Compound & Space group & Theory & Remark & Mixing energy relative to InSb$_2$Te$_4$ and InSb$_2$Se$_4$ in the R$\bar{3}$m structure [meV/atom] \\
\hline
In$_2$Sb$_4$TeSe$_7$ & Pm & MS1 & doubtful: it includes the strain energy of another functional's geometry & -3.597 \\